Calculated properties

| formula | symmetry | system | theory | remark | result |
|---|---|---|---|---|---|
| ZnSnBi$_2$ | I-42d, no. 122 | neutral point defect Vac$_{Zn}$, zinc-rich environment | DFT-r2SCAN | - | formation energy 0.5 eV |
| stannite Cu$_2$CdGeTe$_4$ (110) surface | - | outermost layer CdGeTe$_2$, subsurface Te | r²SCAN+rVV10 | - | work function 5.2 eV |
| Ta2ZnAl3 | P63/mmc | - | DFT-r2SCAN | - | quadrupole coupling size (Zn) 6.40 MHz; highest NQR line (Zn) 1.92 MHz; field gradient Vzz (Al) 0.25 ×10²¹ V/m²; field gradient's asymmetry (Al) 0.50; quadrupole coupling size (Al) 0.888 MHz; highest NQR line (Al) 0.255 MHz |
| Sr4N2Cl5 | Immm | - | r²SCAN+rVV10 | - | electrons per atom (filled shells, N 2p) 4.0; band centre from the valence band top (filled shells, N 2p) -4.32 eV; electrons per atom (filled shells, Cl 3p) 5.7; band centre from the valence band top (filled shells, Cl 3p) -5.03 eV |
| RhPt$_3$Al | Cmcm, no. 63 | - | DFT-r2SCAN | - | reflectance (450 nm) 62 %; reflectance (550 nm) 65 %; reflectance (633 nm) 66 %; reflectance (650 nm) 65 % |
| Rb$_4$BiPu$_3$Se$_8$ | R-3m, no. 166 | - | r²SCAN+rVV10 | - | sizes of spin moments (with spin-orbit coupling, Pu) 4.67 μB; net spin moment (with spin-orbit coupling) 14.56 μB per formula unit |
| ScWN3 | R3c | interstitial Sc, in equilibrium with the phases into which the crystal would decompose | r²SCAN with HSE06 band edges | further charges may be stable | formation energy with Fermi level at valence band top (charge +3) -2.46 eV |
| Na6CuGe2 | R-3m | - | DFT-r2SCAN | - | net magnetic moment 0.0 μB per atom |
| MnFeSb6 | C2/m | - | r²SCAN+rVV10 | - | states at the Fermi level 0.016 per eV per atom |
| Ga$_2$Al$_4$O$_9$ | P-3c1, no. 165 | electrons | r²SCAN + SOC | - | highest power factor over relaxation time (300 K) 2.5 ×10¹⁰ W/(m K² s); highest power factor over relaxation time (900 K) 13 ×10¹⁰ W/(m K² s) |
| NaAg$_3$HfTe$_4$ | P-43m, no. 215 | uniaxial strain ∥ [001]: +1.6% | DFT-PBEsol | - | hole mass (harmonic mean over directions) 0.466 m_e; energy relative to the unstrained cell 0.669 meV/atom; uniaxial stress, positive in tension 0.469 GPa |
| SiGe | F-43m, no. 216 | La interstitial migration, ordered zinc-blende, 3+ charge state | DFT-HSE06 | In r2SCAN, at the highest saddle, a mostly empty level lies below the host's valence edge, so the defect may not quite hold this charge there; At the highest saddle the closed shell isn't the lowest electronic state | migration barrier (in all three dimensions) 1.39 eV |
| Bi$_2$Ti$_2$O$_7$ (bismuth pyrotitanate) | Ima2, no. 46 | - | DFT-r2SCAN | - | electrons per atom (filled shells, Bi 6s) 1.7; band centre from the valence band top (filled shells, Bi 6s) -7.94 eV; electrons per atom (filled shells, Bi 6p) 1.3; band centre from the valence band top (filled shells, Bi 6p) -3.77 eV; electrons per atom (filled shells, Ti 3d) 1.9; band centre from the valence band top (filled shells, Ti 3d) -3.24 eV |
| GaScCa2Se5 | Cmc21 | - | DFT-HSE06 | - | calculated least direct gap 2.35 eV; calculated band gap with spin-orbit coupling 2.15 eV |
| monoclinic ZrO2 | P21/c | Hf on Zr's site next to Nb on Zr's site | DFT-r2SCAN | - | lowest energy found relative to the nearest pair (charge +1, 4.56 Å apart) 0.00 eV |
| InAl$_2$P$_3$ | Cc, no. 9 | point defect Al$_{i}$ | DFT-HSE06 | further charges may be stable | transition level above valence band (+3/+2) 1.18 eV; transition level below conduction band (+3/+2) 1.14 eV; transition level above valence band (+2/+1) 1.55 eV; transition level below conduction band (+2/+1) 0.77 eV; transition level above valence band (+1/0) 2.28 eV; transition level below conduction band (+1/0) 0.04 eV |
| Ba$_{16}$TaP$_7$O$_{24}$N$_8$ | Cm, no. 8 | - | r²SCANh | - | formation energy -2.6 eV per atom |
| BiS$_2$ (bismuth disulfide) | C2/m, no. 12 | point defect Ti$_{Bi}$ | r²SCAN+rVV10, against HSE06's band edges | - | defect's donor level, below the conduction-band bottom 0.73 eV; defect's acceptor level, above the valence-band top 1.13 eV; defect's deepest level, from the nearer band edge 0.73 eV |
| FeCoGa | P63/mmc | - | WC | - | density of states within about 0.2 eV of the Fermi level 0.766 states/eV per atom; spin polarisation near the Fermi level -36.94 %; largest spin moment on one atom 2.279 μB |
| KCeHgCl$_6$ | P-31c, no. 163 | - | r²SCAN+rVV10 | - | volume 31 Å³ per atom |
| BaCaSn | Pnma, no. 62 | - | Boltzmann equation in r²SCAN+rVV10 | - | share of the lattice thermal conductivity that is tunnelling between modes at 300 K by the Boltzmann equation in r2SCAN 4.22 %; ratio of the best direction's lattice thermal conductivity to the worst's at 300 K by the Boltzmann equation in r2SCAN 1.21; lattice thermal conductivity in its worst direction at 300 K by the Boltzmann equation in r2SCAN 1.63 W/(m K); mean width of the phonons, as a share of their frequency, at 300 K by the Boltzmann equation in r2SCAN 1.28 %; mean lattice thermal conductivity in r2SCAN with dispersion forces at 300 K 1.76 W/(m K) |
| Be$_2$Si$_2$Bi$_3$Sb | C2, no. 5 | - | DFT-HSE06 | - | calculated smallest direct gap 1.046 eV; hole mass (harmonic mean over directions) 0.183 m_e |
| Bi2MgSnO6 | R3 | - | DFT-r2SCAN | - | energy above hull 31 meV/atom; cohesive energy 4.44 eV/atom; density 8.17 g/cm³; formation energy with spin-orbit coupling -1.688 eV/atom |
| Li$_3$Cu$_2$PtO$_6$ | C2/m, no. 12 | - | DFT-r2SCAN | - | net magnetic moment 0.2 μB per atom |